DFT results

In3NP2 (Imm2) / r2SCAN / volume of the unit cell: 262.7 Å³ / number of atoms in the cell: 12
Lu2O3 (Ia-3) / PBE / conventional cell volume (80 atoms): 1148 Å³
MgNiO(OH)F (#156) / HSE06 / cell volume (18 atoms): 174.6 Å³ / volume per atom: 9.700 Å³
EuCu (P63/mmc) / PBEsol / conventional cell volume: 207.0 Å³ / number of formula units Z: 4
face-centered cubic elemental rhodium / PBE / cell volume: 56.20 Å³ / number of atoms in the cell: 4
PbCd3Te4 (R3m) / PET-OMAD-S (machine-learned potential) / conventional cell volume (hexagonal axes, 24 atoms): 885.2 Å³ / volume per atom: 36.88 Å³
Co2RhPt (#156) / MACE-MPA-0 (machine-learned potential) / unit cell volume (8 atoms): 106.4 Å³
MgO (Pm-3m) / r2SCAN0 / unit cell volume (2 atoms): 17.60 Å³ / volume per atom: 8.800 Å³
Sr2MgPd2Al (Ibam) / r2SCAN / conventional cell volume (Z = 4): 601.0 Å³
primitive tetragonal YRh4B4 / r2SCAN / cell volume V: 209.0 Å³ / number of formula units Z: 2
Hg2Zn2TeS3 (#5) / r2SCAN+rVV10 / unit cell volume: 387.7 Å³ / number of formula units Z: 2 / volume per atom: 24.23 Å³
MnGaSi (#139) / r2SCAN / conventional cell volume: 158.4 Å³ / number of formula units Z: 4
Ta4MnSi2P (#140) / r2SCAN / unit-cell volume: 473.6 Å³ / number of formula units Z: 4 / volume per atom: 14.80 Å³
TiNbMoCu (F-43m) / MACE-MPA-0 (machine-learned potential) / unit-cell volume: 248.4 Å³ / number of formula units Z: 4 / volume per atom: 15.52 Å³
cadmium indium oxide (#111) / PBEsol / volume of the unit cell: 121.1 Å³ / number of atoms in the cell: 7 / volume per atom: 17.29 Å³
Ta2Mo5 (#166) / r2SCAN / unit cell volume (hexagonal axes): 341.7 Å³ / number of formula units Z: 3
carbon diselenide (#60) / rev-vdW-DF2 / conventional cell volume (Z = 4): 352.4 Å³
Ca2IrRhGa (#5) / HSE06 / unit cell volume: 204.2 Å³ / number of atoms in the cell: 10
ordered Hf0.8Zr0.2N (#166) / PET-MAD-S 1.6 (machine-learned potential) / unit-cell volume (hexagonal axes, 30 atoms): 352.2 Å³ / volume per atom: 11.74 Å³
GdIn2 (#191) / SCAN+rVV10 / volume of the conventional unit cell: 74.66 Å³ / number of formula units Z: 1
YAl2Ge2 (#164) / PBEsol / cell volume (Z = 1): 101.6 Å³ / volume per atom: 20.32 Å³
Mg2BeZn3P4 (#164) / r2SCAN / unit cell volume (20 atoms): 331.2 Å³
Na2SrBe2H8 (R-3m) / r2SCAN+rVV10 / volume of the unit cell (hexagonal axes, 39 atoms): 398.6 Å³
ZnPbAsSb (#9) / HSE06 / unit cell volume (16 atoms): 477.0 Å³
SrMg2Bi2 (P-3m1) / SevenNet-l3i5 (machine-learned potential) / volume of the unit cell (Z = 1): 164.6 Å³ / volume per atom: 32.92 Å³
magnesium selenide (#156) / PET-MAD-S 1.6 (machine-learned potential) / volume of the conventional unit cell: 316.7 Å³ / number of atoms in the cell: 12
RbAlI4O12 (#5) / HSE06 / cell volume V: 615.9 Å³ / number of formula units Z: 2 / volume per atom: 17.11 Å³
rock-salt YAs (Fm-3m) / r2SCAN / conventional cell volume: 197.7 Å³ / number of formula units Z: 4
ScPd4AuZn2 (R-3m) / SevenNet-l3i5 (machine-learned potential) / unit cell volume (hexagonal axes): 380.6 Å³ / number of formula units Z: 3
LaAlZrO5 (#14) / r2SCAN / cell volume V: 437.1 Å³ / number of atoms in the cell: 32
L10 CoNi / MEAM (force field) / volume of the conventional unit cell: 22.03 Å³ / number of atoms in the cell: 2
BaSnZnSb2 (#36) / HSE03 / unit-cell volume: 633.4 Å³ / number of atoms in the cell: 20